DFT results

With r²SCAN, we obtain for Hf5GaSn3 in P63/mcm a unit-cell volume of 371.7 Å³ and a number of atoms in the cell of 18.

With r²SCAN, we obtain for CrAsS in Pmn21 a unit-cell volume (6 atoms) of 107.4 Å³.